Computed values

| crystal | space group | functional | result |
|---|---|---|---|
| monoclinic HfSn2TiS8 | C2/m, no. 12 | r²SCAN | unit cell volume (24 atoms) 545.2 Å³; volume per atom 22.72 Å³ |
| orthorhombic In3GaTe2Se2 | F222, no. 22 | PBEsol | volume of the unit cell (32 atoms) 876.2 Å³ |
| Cs2Pb2Br3Cl3 | Cm | r²SCAN+SOC | volume of the unit cell 729.5 Å³; number of formula units Z 2 |
| trigonal SnGeSi4 | P3m1, no. 156 | HSE06 | cell volume V (12 atoms) 273.0 Å³ |
| orthorhombic ZrAgInAl | Pmmm, no. 47 | r²SCAN+SOC | unit cell volume (4 atoms) 76.81 Å³ |
| tetragonal Sc2AgCu2 | I4/mmm, no. 139 | r²SCAN | unit cell volume 169.0 Å³; number of atoms in the cell 10 |
| PtIrTe3 | R-3m | r²SCAN+D4 | unit cell volume (hexagonal axes) 714.3 Å³; number of atoms in the cell 30; volume per atom 23.81 Å³ |
| tetragonal LaAgTl2 | I4/mmm, no. 139 | r²SCAN | unit cell volume (16 atoms) 425.0 Å³ |
| monoclinic bismuth antimonide (BiSb) | P2/m, no. 10 | MACE-MPA-0 (machine-learned potential) | unit cell volume 417.9 Å³; number of atoms in the cell 12 |
| Sc2Nb2CN3 | R-3m | PBEsol | volume of the conventional unit cell (hexagonal axes) 265.4 Å³; number of formula units Z 3 |
| orthorhombic YIr2BeB2 | Cmmm, no. 65 | r²SCAN | volume of the unit cell 144.0 Å³; number of formula units Z 2 |
| rhombohedral ordered Mg0.4Zn0.6O | R3m, no. 160 | PBEsol | unit-cell volume (hexagonal axes) 355.7 Å³; number of atoms in the cell 30 |